First-principles data

Compound & Symmetry & Case & Theory & Result \\
\hline
Ti$_{2}$Si$_{3}$ & Fmmm, #69 & Sb-on-Si substitution (site 1 of 2), 1 of 18 replaced & r²SCAN+SOC & near-Fermi-level density of states (DOS, window half-width ≈ 0.4 eV) 0.372 states/eV per atom \\
VMoCu$_{14}$ & Imm2, #44 & - & SOGGA & near-Fermi-level density of states (DOS, window half-width ≈ 0.4 eV) 0.623 states/eV per atom; spin polarization near E$_{F}$ 10.69 %; highest spin moment of any atom 1.520 μB \\